Calculations on the Ca-Ag-Ga-Al compound Ca2Ag4GaAl3 (P-4m2) with r²SCAN yield an electrons per atom (filled shells, Al 3p) of 2.6 and a band centre from the Fermi level (filled shells, Al 3p) of -2.51 eV.
With r²SCAN, we obtain for Li4Pt2AlGe (P-4m2) an electrons per atom (filled shells, Pt 5d) of 9.2, a band centre from the Fermi level (filled shells, Pt 5d) of -3.57 eV, an electrons per atom (filled shells, Al 3p) of 2.5, a band centre from the Fermi level (filled shells, Al 3p) of -2.93 eV, an electrons per atom (filled shells, Ge 4s) of 1.5 and a band centre from the Fermi level (filled shells, Ge 4s) of -9.11 eV.